First-principles data

We ran r2SCAN on TiPd6Al [P4/mmm] and found that its Fermi-level DOS projected onto Ti 3d orbitals (per eV per Ti atom) is 0.36, its Fermi-level DOS projected onto Pd 4d orbitals (per eV per Pd atom) is 0.38 and its Fermi-level DOS projected onto Al 3p orbitals (per eV per Al atom) is 0.098.
When CrTi3S6 [P-31c, no. 163] is calculated with r2SCAN, the Fermi-level DOS projected onto Cr 3d orbitals (per eV per Cr atom) is 0.50, the Fermi-level DOS projected onto Ti 3d orbitals (per eV per Ti atom) is 0.99 and the Fermi-level DOS projected onto S 3p orbitals (per eV per S atom) is 0.095.